Simulation summary

r²SCAN+U gives SrCo3O(PO4)3 in #11 a theoretical least direct gap slope with log volume of -5.02 eV, a log moment slope with log volume of 0.18 and a hydrostatic bulk modulus of 87.9 GPa.
DFT-r2SCAN gives BaNb2O6 in C2221 a theoretical least direct gap slope with log volume of 0.65 eV and a hydrostatic bulk modulus of 94.0 GPa.
r²SCAN+U predicts that LiFeW2O8 in #15 has a theoretical least direct gap slope with log volume of -0.77 eV, a log moment slope with log volume of 0.04 and a hydrostatic bulk modulus of 118 GPa.